DFT results

Cs2HgSe2 (space group Pbam, orthorhombic) (at 300 kelvin) was studied in r2SCAN+rVV10, where its lattice contribution to the thermal conductivity parallel to a equals 0.51 W/m·K, its LTC along the b-axis equals 0.47 W/m·K and its κph ∥ c equals 0.54 W/m·K.